CaSO4 (space group F-43m) / MACE-MPA-0+D3(BJ) (machine-learned potential) / unit cell volume: 610.3 Å³ / number of atoms in the cell: 24 / volume per atom: 25.43 Å³
Tl2PbGe2Te4 (space group C2/m) / SevenNet-0 (machine-learned potential) / unit cell volume (18 atoms): 595.8 Å³
theta-Al2Cu (space group I4/mcm) / EAM (force field) / unit cell volume (Z = 4): 176.6 Å³
SnSiGe2 (space group P-4m2) / GFN1-xTB (tight binding) / unit cell volume (4 atoms): 101.0 Å³
C15 NbCr2 (space group Fd-3m) / r2SCAN-L / unit cell volume: 333.1 Å³ / number of atoms in the cell: 24 / volume per atom: 13.88 Å³
Ba-Ni-Sn compound BaNiSn2 (space group Cmcm) / SevenNet-l3i5 (machine-learned potential) / unit cell volume (16 atoms): 430.1 Å³
calcium zinc cadmium oxide (CaZnCd2O4) (space group P-42m) / PBE / unit cell volume (8 atoms): 126.3 Å³ / volume per atom: 15.79 Å³
rock-salt ZrC (space group Fm-3m) / PBEsol / unit cell volume: 101.8 Å³ / number of formula units Z: 4
Sr-Al-Sn compound Sr5Al5Sn (space group P-6m2) / r2SCAN / unit cell volume (11 atoms): 317.2 Å³
MnFe3 (space group Pm-3m) / r2SCAN+rVV10 / unit cell volume: 50.63 Å³ / number of atoms in the cell: 4
spinel MgSc2Se4 (space group Fd-3m) / r2SCAN / unit cell volume (Z = 8): 1396 Å³ / volume per atom: 24.93 Å³
SrC2-I / MACE-MPA-0 (machine-learned potential) / unit cell volume: 113.5 Å³ / number of atoms in the cell: 6
lead mercury sulfide (PbHgS2) (space group R-3m) / PBEsol / unit cell volume (hexagonal axes, Z = 3): 274.6 Å³
CoPt3Ni2Si3 (space group I-4m2) / r2SCAN / unit cell volume: 259.2 Å³ / number of formula units Z: 2 / volume per atom: 14.40 Å³
zirconium sulfide (Zr7S8) (space group Fm-3m) / r2SCAN / unit cell volume: 1118 Å³ / number of formula units Z: 4 / volume per atom: 18.64 Å³
C6H4CuN6O4 (space group C2/m) / r2SCAN+rVV10 / unit cell volume (84 atoms): 981.1 Å³
W3GeSi5 (space group I4mm) / r2SCAN / unit cell volume (18 atoms): 246.2 Å³
NaSb5O8 (space group P-1) / HSE06 / unit cell volume (28 atoms): 503.4 Å³ / volume per atom: 17.98 Å³
Pr3PtI3 (space group I4132) / r2SCAN+rVV10 / unit cell volume (56 atoms): 1955 Å³
tungsten boride (W3B4) (space group Immm) / PBEsol / unit cell volume: 134.1 Å³ / number of formula units Z: 2 / volume per atom: 9.577 Å³
Ta2BAs2 (space group P-3m1) / r2SCAN+rVV10 / unit cell volume: 85.85 Å³ / number of formula units Z: 1
Ca2LaS3 (space group P-3m1) / MS-B86bl / unit cell volume (6 atoms): 146.9 Å³ / volume per atom: 24.48 Å³
indium niobium oxide (InNbO4) (space group Imm2) / PBE / unit cell volume (Z = 2): 251.1 Å³ / volume per atom: 20.92 Å³
Ti-Ir-Co-In compound TiIrCoIn (space group F-43m) / r2SCAN / unit cell volume (Z = 4): 241.5 Å³ / volume per atom: 15.10 Å³